Computed values

Q: What does r2SCAN meta-GGA give for the (111) surface of CrIr3 [Pm-3m] (remark: on (111), with the saddle 0.08 eV below the gas)?
A: The r2SCAN H2O(g) dissociative chemisorption barrier is 0.00 eV.